Calculated properties

formula; theory; remark; W_sep [J/m^2]
CuAl (001) [C2/m]/Ba2PbO4 (001) [I4/mmm] interface; r2SCAN+rVV10; this method failed a lab check: work of separation; 1.85